{"formula": "orthorhombic NiIr2", "sg": "No. 71", "xc": "PBEsol with spin–orbit coupling", "ρ (I ∥ a) at 300 K [μΩ·cm]": 10, "ρ (I ∥ b) at 300 K [μΩ·cm]": 13, "ρ (I ∥ c) at 300 K [μΩ·cm]": 14}
{"formula": "tetragonal germanium phosphide", "sg": "No. 107", "xc": "DFT (r2SCAN)", "ρ (I ∥ a) at 300 K [μΩ·cm]": 4.5, "ρ (I ∥ c) at 300 K [μΩ·cm]": 36}
{"formula": "tetragonal HoCuSb2", "sg": "No. 129", "xc": "DFT (r2SCAN)", "ρ (I ∥ a) at 300 K [μΩ·cm]": 14, "ρ (I ∥ c) at 300 K [μΩ·cm]": 95}
{"formula": "EuOs2P2", "sg": "I4/mmm", "xc": "DFT (PBEsol)", "ρ (I ∥ a) at 300 K [μΩ·cm]": 24, "ρ (I ∥ c) at 300 K [μΩ·cm]": 10}
{"formula": "Ca3Pd7Zn2", "sg": "R-3m", "xc": "DFT (r2SCAN)", "ρ (I ∥ a) at 300 K [μΩ·cm]": 17, "ρ (I ∥ c) at 300 K [μΩ·cm]": 18}
{"formula": "tetragonal Pt4Si", "sg": "No. 129", "xc": "DFT (r2SCAN)", "ρ (I ∥ a) at 300 K [μΩ·cm]": 9.8, "ρ (I ∥ c) at 300 K [μΩ·cm]": 19}